Task: estimate the r²SCAN+rVV10 result for La2AsBr2 (P-3m1).
Answer: energy above the hull (EAH) 0.0 meV atom⁻¹, cohesion energy 4.95 eV atom⁻¹, total DOS at the Fermi energy 0.34 per eV per atom, unenhanced Sommerfeld coefficient γ 3.95 mJ/(mol K²) and theoretical density 5.26 g/cm³

Task: estimate the r2SCAN result for MnMoTa2 (Pmma).
Answer: energy above the hull (EAH) 49 meV atom⁻¹, cohesion energy 6.31 eV atom⁻¹, total DOS at the Fermi energy 0.62 per eV per atom, unenhanced Sommerfeld coefficient γ 5.84 mJ/(mol K²), theoretical density 13.8 g/cm³ and formation enthalpy with spin-orbit coupling -0.125 eV atom⁻¹

Q: What does r2SCAN give for Al6Mn6Zr (Imm2)?
A: The energy above the hull (EAH) is 56 meV atom⁻¹, the cohesion energy is 3.88 eV atom⁻¹, the total DOS at the Fermi energy is 0.38 per eV per atom, the unenhanced Sommerfeld coefficient γ is 11.8 mJ/(mol K²) and the theoretical density is 4.99 g/cm³.

Q: What does r2SCAN give for PdNiLa2 (Amm2)?
A: The energy above the hull (EAH) is 19 meV atom⁻¹, the cohesion energy is 4.69 eV atom⁻¹, the total DOS at the Fermi energy is 0.74 per eV per atom, the unenhanced Sommerfeld coefficient γ is 7.00 mJ/(mol K²) and the theoretical density is 7.58 g/cm³.

Task: estimate the r2SCAN result for Pt13In9 (C2/m).
Answer: energy above the hull (EAH) 59 meV atom⁻¹, cohesion energy 4.87 eV atom⁻¹, total DOS at the Fermi energy 0.32 per eV per atom, unenhanced Sommerfeld coefficient γ 16.7 mJ/(mol K²), theoretical density 15.23 g/cm³ and formation enthalpy with spin-orbit coupling -0.485 eV atom⁻¹

Task: estimate the r2SCAN result for Mg16InAl12 (Cm).
Answer: energy above the hull (EAH) 13 meV atom⁻¹, cohesion energy 2.53 eV atom⁻¹, total DOS at the Fermi energy 0.33 per eV per atom, unenhanced Sommerfeld coefficient γ 22.6 mJ/(mol K²) and theoretical density 2.39 g/cm³

Q: What does r2SCAN give for Co4Ba3Si16 (I4/mmm)?
A: The energy above the hull (EAH) is 215 meV atom⁻¹, the cohesion energy is 4.51 eV atom⁻¹, the total DOS at the Fermi energy is 0.57 per eV per atom, the unenhanced Sommerfeld coefficient γ is 31.1 mJ/(mol K²) and the theoretical density is 4.61 g/cm³.

Q: What does r2SCAN give for MoRh4Pt2 (P1)?
A: The energy above the hull (EAH) is 33 meV atom⁻¹, the cohesion energy is 5.73 eV atom⁻¹, the total DOS at the Fermi energy is 0.84 per eV per atom, the unenhanced Sommerfeld coefficient γ is 13.86 mJ/(mol K²), the theoretical density is 14.83 g/cm³ and the formation enthalpy with spin-orbit coupling is -0.190 eV atom⁻¹.

Task: estimate the r2SCAN result for Al3CuLa (I-4m2).
Answer: energy above the hull (EAH) 83 meV atom⁻¹, cohesion energy 4.15 eV atom⁻¹, total DOS at the Fermi energy 0.29 per eV per atom, unenhanced Sommerfeld coefficient γ 3.40 mJ/(mol K²) and theoretical density 4.72 g/cm³

Q: What does r2SCAN give for CrPd3Cu2 (Cmmm)?
A: The energy above the hull (EAH) is 1 meV atom⁻¹, the cohesion energy is 4.06 eV atom⁻¹, the total DOS at the Fermi energy is 0.55 per eV per atom, the unenhanced Sommerfeld coefficient γ is 7.74 mJ/(mol K²) and the theoretical density is 10.08 g/cm³.

Task: estimate the r2SCAN result for Al7ZnSr2 (P-4m2).
Answer: energy above the hull (EAH) 18 meV atom⁻¹, cohesion energy 3.29 eV atom⁻¹, total DOS at the Fermi energy 0.21 per eV per atom, unenhanced Sommerfeld coefficient γ 5.0 mJ/(mol K²) and theoretical density 3.27 g/cm³

Task: estimate the r2SCAN result for CoCaSi2 (P2_1/m).
Answer: energy above the hull (EAH) 17 meV atom⁻¹, cohesion energy 4.56 eV atom⁻¹, total DOS at the Fermi energy 0.31 per eV per atom, unenhanced Sommerfeld coefficient γ 2.96 mJ/(mol K²) and theoretical density 3.93 g/cm³

Q: What does r2SCAN give for KCdZnF6 (P312)?
A: The energy above the hull (EAH) is 78 meV atom⁻¹, the cohesion energy is 3.30 eV atom⁻¹, the total DOS at the Fermi energy is 0.66 per eV per atom, the unenhanced Sommerfeld coefficient γ is 13.95 mJ/(mol K²) and the theoretical density is 3.68 g/cm³.

Task: estimate the r2SCAN result for AlAg2La6 (Immm).
Answer: energy above the hull (EAH) 54 meV atom⁻¹, cohesion energy 3.84 eV atom⁻¹, total DOS at the Fermi energy 1.22 per eV per atom, unenhanced Sommerfeld coefficient γ 25.92 mJ/(mol K²) and theoretical density 6.29 g/cm³

Task: estimate the r2SCAN result for CoMn (Cm).
Answer: energy above the hull (EAH) 100 meV atom⁻¹, cohesion energy 4.07 eV atom⁻¹, total DOS at the Fermi energy 0.52 per eV per atom, unenhanced Sommerfeld coefficient γ 2.48 mJ/(mol K²) and theoretical density 7.73 g/cm³

Task: estimate the r2SCAN result for Rh2Zr4N (Fd-3m).
Answer: energy above the hull (EAH) 0.0 meV atom⁻¹, cohesion energy 6.60 eV atom⁻¹, total DOS at the Fermi energy 0.88 per eV per atom, unenhanced Sommerfeld coefficient γ 14.56 mJ/(mol K²) and theoretical density 8.16 g/cm³

Q: What does r2SCAN give for Pt2SrGe (Pnma)?
A: The energy above the hull (EAH) is 69 meV atom⁻¹, the cohesion energy is 5.08 eV atom⁻¹, the total DOS at the Fermi energy is 0.36 per eV per atom, the unenhanced Sommerfeld coefficient γ is 3.36 mJ/(mol K²), the theoretical density is 11.49 g/cm³ and the formation enthalpy with spin-orbit coupling is -0.780 eV atom⁻¹.

Task: estimate the r2SCAN result for GaPd14Te (Amm2).
Answer: energy above the hull (EAH) 86 meV atom⁻¹, cohesion energy 4.03 eV atom⁻¹, total DOS at the Fermi energy 1.02 per eV per atom, unenhanced Sommerfeld coefficient γ 38.4 mJ/(mol K²), theoretical density 11.41 g/cm³ and formation enthalpy with spin-orbit coupling -0.121 eV atom⁻¹

Task: estimate the r2SCAN result for InPtTi2 (P4/mmm).
Answer: energy above the hull (EAH) 52 meV atom⁻¹, cohesion energy 4.97 eV atom⁻¹, total DOS at the Fermi energy 0.56 per eV per atom, unenhanced Sommerfeld coefficient γ 5.28 mJ/(mol K²), theoretical density 9.84 g/cm³ and formation enthalpy with spin-orbit coupling -0.606 eV atom⁻¹

Q: What does r2SCAN give for ScFe3B2 (P6/mmm)?
A: The energy above the hull (EAH) is 158 meV atom⁻¹, the cohesion energy is 5.36 eV atom⁻¹, the total DOS at the Fermi energy is 0.41 per eV per atom, the unenhanced Sommerfeld coefficient γ is 5.76 mJ/(mol K²) and the theoretical density is 6.06 g/cm³.

Task: estimate the r2SCAN result for Co2YGeSi (I4mm).
Answer: energy above the hull (EAH) 3 meV atom⁻¹, cohesion energy 5.08 eV atom⁻¹, total DOS at the Fermi energy 0.44 per eV per atom, unenhanced Sommerfeld coefficient γ 5.20 mJ/(mol K²) and theoretical density 6.83 g/cm³

Task: estimate the r2SCAN result for Ir2La2Si (C2/c).
Answer: energy above the hull (EAH) 56 meV atom⁻¹, cohesion energy 6.28 eV atom⁻¹, total DOS at the Fermi energy 0.59 per eV per atom, unenhanced Sommerfeld coefficient γ 7.00 mJ/(mol K²), theoretical density 10.55 g/cm³ and formation enthalpy with spin-orbit coupling -0.912 eV atom⁻¹

Task: estimate the r2SCAN result for Ni8V2B (Immm).
Answer: energy above the hull (EAH) 74 meV atom⁻¹, cohesion energy 4.98 eV atom⁻¹, total DOS at the Fermi energy 0.52 per eV per atom, unenhanced Sommerfeld coefficient γ 13.4 mJ/(mol K²) and theoretical density 8.36 g/cm³

Q: What does r2SCAN give for Al8Fe4Ho (I4/mmm)?
A: The energy above the hull (EAH) is 0.0 meV atom⁻¹, the total DOS at the Fermi energy is 0.47 per eV per atom, the unenhanced Sommerfeld coefficient γ is 14.3 mJ/(mol K²), the theoretical density is 5.31 g/cm³ and the net magnetic moment excluding 4f moments is 7 μB per formula unit.

Q: What does r2SCAN give for Th4P3S (R-3m)?
A: The energy above the hull (EAH) is 6 meV atom⁻¹, the cohesion energy is 6.44 eV atom⁻¹, the total DOS at the Fermi energy is 0.61 per eV per atom, the unenhanced Sommerfeld coefficient γ is 11.44 mJ/(mol K²), the theoretical density is 8.81 g/cm³ and the formation enthalpy with spin-orbit coupling is -1.823 eV atom⁻¹.

Task: estimate the r2SCAN result for Zr3Au4Zn4 (Immm).
Answer: energy above the hull (EAH) 29 meV atom⁻¹, cohesion energy 3.79 eV atom⁻¹, total DOS at the Fermi energy 0.47 per eV per atom, unenhanced Sommerfeld coefficient γ 12.1 mJ/(mol K²), theoretical density 11.44 g/cm³ and formation enthalpy with spin-orbit coupling -0.486 eV atom⁻¹

Q: What does r2SCAN give for Mn2TlS4 (P2/m)?
A: The energy above the hull (EAH) is 4 meV atom⁻¹, the cohesion energy is 3.66 eV atom⁻¹, the total DOS at the Fermi energy is 0.40 per eV per atom, the unenhanced Sommerfeld coefficient γ is 6.65 mJ/(mol K²), the theoretical density is 4.63 g/cm³ and the formation enthalpy with spin-orbit coupling is -0.732 eV atom⁻¹.

Q: What does r2SCAN give for Ir4Zr2P3 (P-62m)?
A: The energy above the hull (EAH) is 0.0 meV atom⁻¹, the cohesion energy is 6.61 eV atom⁻¹, the total DOS at the Fermi energy is 0.18 per eV per atom, the unenhanced Sommerfeld coefficient γ is 3.78 mJ/(mol K²), the theoretical density is 12.68 g/cm³ and the formation enthalpy with spin-orbit coupling is -1.026 eV atom⁻¹.

Task: estimate the r2SCAN result for In5Mg6Sb (P2/m).
Answer: energy above the hull (EAH) 77 meV atom⁻¹, cohesion energy 2.20 eV atom⁻¹, total DOS at the Fermi energy 0.38 per eV per atom, unenhanced Sommerfeld coefficient γ 10.7 mJ/(mol K²), theoretical density 5.07 g/cm³ and formation enthalpy with spin-orbit coupling -0.136 eV atom⁻¹

Task: estimate the r2SCAN result for Ga3ZnZr3 (C2/m).
Answer: energy above the hull (EAH) 12 meV atom⁻¹, cohesion energy 4.51 eV atom⁻¹, total DOS at the Fermi energy 0.44 per eV per atom, unenhanced Sommerfeld coefficient γ 7.35 mJ/(mol K²) and theoretical density 7.10 g/cm³

Q: What does r2SCAN give for Ga4CuPd3Sr2 (P-4m2)?
A: The energy above the hull (EAH) is 32 meV atom⁻¹, the cohesion energy is 3.75 eV atom⁻¹, the total DOS at the Fermi energy is 0.47 per eV per atom, the unenhanced Sommerfeld coefficient γ is 11.1 mJ/(mol K²) and the theoretical density is 7.04 g/cm³.

Q: What does r2SCAN give for In2Cu4MnMg (P4/mmm)?
A: The energy above the hull (EAH) is 46 meV atom⁻¹, the cohesion energy is 3.23 eV atom⁻¹, the total DOS at the Fermi energy is 0.25 per eV per atom, the unenhanced Sommerfeld coefficient γ is 4.80 mJ/(mol K²) and the theoretical density is 7.69 g/cm³.